triclinic C12H8O14Sr2 (P-1, no. 2) by r²SCAN+rVV10 -> calculated electronic band gap 2.89 eV
tetragonal Mg2Cd3S5 (I-4m2, no. 119) by mBEEF -> calculated electronic band gap 2.65 eV
tetragonal Zr8AsP3 (I4mm, no. 107) by vdW-DF3-opt2 -> calculated electronic band gap 0.00 eV
tetragonal Mg8PtIn5 (I-4m2, no. 119) by r²SCAN -> calculated electronic band gap 0.00 eV
Rb2TaSBr5 (I4mm), on the lattice of Cs2TaSBr5 by GW (G₀W₀@r²SCAN) -> calculated electronic band gap 4.15 eV
monoclinic Cs3Tl2InCl6 (C2/m, no. 12) by HSE -> calculated electronic band gap 3.73 eV
tetragonal Sc3ZrCu2 (P4/mmm, no. 123), +2.4% biaxial strain parallel to (001) by vdW-DF3-opt2 -> calculated electronic band gap 0.00 eV
monoclinic Au5AlSn2 (C2/m, no. 12) by HSE -> calculated electronic band gap 0.00 eV